Simulation summary

Crystal  Space group  Theory  Effective mass of holes within the layers [m_0]  Density-of-states mass md* for holes [m_0]  VB effective density of states at 300 K [per cm³]  Energy separation to the next valence band of the same spin [eV]  Magnitude of the VBM offset between spin channels [eV]
Sc2Br3Cl  C2/m, no. 12  r²SCAN+rVV10  4.6  3.2  1.4e+20  0.04  0.11
UI2Cl  Cmcm, no. 63  r²SCAN+rVV10  1.3  3.8  1.9e+20  0.00  2.02